rhombohedral ordered YSb₀.₂P₀.₈ [R-3m]; DFT (r2SCAN); plasma energy 2.3 eV; root mean square Fermi speed 0.58 ×10⁶ m/s; coupling weighted logarithmic mean phonon energy 17 meV; coupling weighted root mean square phonon energy 23 meV; lambda times mean square phonon energy 81 meV²; phonon energy below which half of lambda lies 18 meV
distorted 1T-niobium ditelluride; PBEsol with spin–orbit coupling; plasma energy 2.1 eV; root mean square Fermi speed 0.34 ×10⁶ m/s; coupling weighted logarithmic mean phonon energy 10 meV; coupling weighted root mean square phonon energy 14 meV; lambda times mean square phonon energy 73 meV²; phonon energy below which half of lambda lies 10 meV
LaAuIn [P-62m]; PBEsol with spin–orbit coupling; plasma energy 2.6 eV; root mean square Fermi speed 0.37 ×10⁶ m/s; states of both spins at Fermi level 0.45 per eV per atom; electron phonon coupling lambda 0.26; transport electron phonon coupling 0.28; phonon energy below which half of the transport coupling lies 9.5 meV
tetragonal Ge₃Nb₅; DFT (r2SCAN); plasma energy (a) 3.8 eV; plasma energy (c) 3.7 eV
YHf2N3 [P-3m1]; DFT (r2SCAN); plasma energy 6.8 eV; root mean square Fermi speed 0.95 ×10⁶ m/s; coupling weighted logarithmic mean phonon energy 29 meV; coupling weighted root mean square phonon energy 40 meV; lambda times mean square phonon energy 970 meV²; phonon energy below which half of lambda lies 24 meV
La2IrAu3Ge4 [P4mm]; PBEsol with spin–orbit coupling; plasma energy 4.1 eV; root mean square Fermi speed 0.62 ×10⁶ m/s; states of both spins at Fermi level 0.34 per eV per atom; electron phonon coupling lambda 0.44; transport electron phonon coupling 0.44; phonon energy below which half of the transport coupling lies 8.7 meV
rhombohedral B₂Pd₇Sr₃ [R-3m]; DFT (r2SCAN); plasma energy 2.7 eV; root mean square Fermi speed 0.48 ×10⁶ m/s; states of both spins at Fermi level 0.22 per eV per atom; electron phonon coupling lambda 0.16; transport electron phonon coupling 0.15; phonon energy below which half of the transport coupling lies 15 meV
Ta4Nb [I4/m]; PBEsol with spin–orbit coupling; plasma energy 7.6 eV; root mean square Fermi speed 0.54 ×10⁶ m/s; coupling weighted logarithmic mean phonon energy 13 meV; coupling weighted root mean square phonon energy 15 meV; lambda times mean square phonon energy 220 meV²; phonon energy below which half of lambda lies 14 meV
orthorhombic S₂Sc₃Si [Immm]; DFT (r2SCAN); plasma energy (a) 4.0 eV; plasma energy (b) 4.5 eV; plasma energy (c) 4.0 eV
Ni2B [I4/mcm]; DFT (r2SCAN); plasma energy 5.1 eV; root mean square Fermi speed 0.38 ×10⁶ m/s; states of both spins at Fermi level 0.57 per eV per atom; electron phonon coupling lambda 0.21; transport electron phonon coupling 0.21; phonon energy below which half of the transport coupling lies 25 meV
rhombohedral CaS₂Y [R-3m]; DFT (r2SCAN); plasma energy (a) 5.0 eV; plasma energy (c) 3.9 eV
cubic Er₄Rh₇Sb₆ [Im-3m]; DFT (r2SCAN); plasma energy 2.6 eV; root mean square Fermi speed 0.34 ×10⁶ m/s; states of both spins at Fermi level 0.46 per eV per atom; electron phonon coupling lambda 0.46; transport electron phonon coupling 0.48; phonon energy below which half of the transport coupling lies 12 meV